Calculated properties

With DFT (r2SCAN), we obtain for Ir2Si [Pnma] a resistivity at room temperature with current parallel to a of 39 μΩ·cm, a ρ_b(300 K) of 47 μΩ·cm and an electrical resistivity along the c axis at room temperature of 56 μΩ·cm. Calculations on vanadium(II) phosphate [P2_1/c, No. 14] with r²SCAN+U yield a theoretical E_g (direct) of 2.31 eV. Calculations on strontium digermanide [I4_1/amd, No. 141] with WC yield a DOS within ~0.2 eV of E_F of 0.369 states/eV per atom. Calculations on YFe2SiP [I4mm, No. 107] with DFT (r2SCAN) (remark: With all its spins parallel, the crystal lies 16 meV per spin above this order in r2SCAN, which is far less than in the model. So its spins don't follow the model, and none of these values can be relied on) yield a Curie-Weiss temperature θ_CW of -312 K. With hybrid DFT (HSE06), we obtain for a defect pair of a calcium-on-aluminum substitution and a nitrogen-on-oxygen substitution (CaAl–NO) in sapphire (aluminum oxide) (remark: Ca_Al–N_O(+4) can rearrange into a lower defect; Ca_Al–N_O(+4) may not be converged; the host may rearrange around Ca_Al–N_O(+4)) an E_bind (positive = bound) for Ca_{Al}⁺ + N_{O}³⁺ -> (Ca_{Al}–N_{O})⁴⁺ of 2.33 eV. Experiment gives Ba2FeF6 (I4/mmm) an ordered moment of 3.46 μB (for Fe, 4.2 K). With DFT (r2SCAN), we obtain for Ba2FeF6 [I4/mmm] (spins alternating (001) planes) a largest local magnetic moment (spin contribution) of 3.689 μ_B and an energy relative to the ferromagnetically initialized state of -0.02 meV per Fe atom. With hybrid DFT (HSE06), we obtain for the cesium gallium bromide Cs5GaBr6 [C2/m, No. 12] a theoretical VBM–CBM gap of 4.91 eV. Calculations on RbDyO2 (0001)/AgInS2 (103), coincidence cell 3 with r²SCAN+rVV10 yield a W_sep of 0.357 J m-2, a shortest interfacial contact distance of 3.29 Å and an interface dipole of -3.82 eV. With hybrid DFT (HSE06), we obtain for the (100) surface of Bi3ScSe6 [P21/m] (ending in BiSe over Se, from the bulk band edges) a surface electron affinity χ of 3.67 eV. Calculations on the strontium cobalt technetium oxide Sr2CoTcO6 [P-1, No. 2] with r²SCAN+U (remark: Some of its fitted couplings may be false, so none of these values can be relied on) yield a Curie-Weiss temperature θ_CW of -135 K. Calculations on Na2ZnSi2O6 [C2/c, No. 15] with r²SCAN shifted to the HSE06 gap yield a n_∞ of 1.55, a clamped-ion dielectric permittivity ε(∞) of 2.39, a refractive index at 589 nm of 1.56, a static electronic birefringence of 0.022, an optical birefringence at 589 nm of 0.022 and an Abbe number V_d of 63. With r²SCAN+rVV10, we obtain for LaCuO3 (10-14)/TiW (110) [bcc (110)] a W_sep of 6.36 J m-2, a shortest interfacial contact distance of 1.90 Å and a contact potential V_c of 1.29 eV. When PbHfO3 (orthorhombic perovskite, Pbam) is measured, the bulk modulus is 142 GPa. With DFT (r2SCAN), we obtain for lead hafnate [R3c, No. 161] a K_0 of 96 GPa. Calculations on ZnH2Se2O8 [P21/c] (at 300 K) with DFT (r2SCAN) yield a κ_L ∥ b (within one 100 nm grain) of 1.6 W m-1 K-1. Calculations on intermetallic Ba4CuAg7 [Fmm2, No. 42] with SevenNet-0 (machine-learned potential) yield a formation energy from the elements of -0.30 eV per atom. With DFT (r2SCAN), we obtain for AgScSe2 [P212121] a temperature coefficient of the valence band edge at room temperature (fixed lattice) of 0.12 meV/K, a zero-point renormalization of the valence band maximum at fixed lattice parameters of 30 meV and a valence band edge shift at room temperature (fixed lattice) of 54 meV.